Crystal  Space group  Functional  Result
Co2P2O7  C2/c  r2SCAN+U  Neel temperature 9.6 K; mean field temperature 19 K; Curie Weiss temperature -3.4 K
AgBa2Ga  P4/mmm, #123  r2SCAN meta-GGA  formation energy -0.30 eV per atom